First-principles data

W₃MoS₈ [P6̄m2, #187], Vac_S center, site 2h at 1/3 2/3 0.44 by r²SCAN+rVV10 with HSE06 band edges => acceptor ionization energy (0/1−) 0.82 eV, (0/1−) thermodynamic transition level below the conduction band edge 0.50 eV
Ba2LaSbO6 [R-3], self-trapped hole by r2SCAN => trapping energy 0.60 eV, Et − Ev 1.93 eV, lattice deformation energy 1.33 eV
Ba₂SnSb₂ [Cmc2₁, #36], at 600 K by r²SCAN+rVV10 => median mean free path of heat carriers 9.2 nm, v_median of heat-carrying phonons 1.5 km s⁻¹, median phonon scattering time for heat-carrying modes 6.1 ps
Cs₂GeSe₃ [C2/m, #12] by r²SCAN+rVV10 => ρ 4.31 g/cm^3, E_compound − E_competing phases -33 meV atom⁻¹, cohesive energy 3.36 eV/atom; vs experimental value: Cs2GeSe3 (monoclinic): density = 4.248 g/cm³ (calculated from X-ray cell)